Simulation summary

compound	symmetry	theory	remark	result
lead cadmium sulfide (Pb5Cd3S8)	R-3m, #166	r²SCAN+rVV10	-	net moment per formula unit 0.00 μB
Zr3B4	Immm	r2SCAN	the magnetic order is undecided	magnetic moment 0.25 μB/formula unit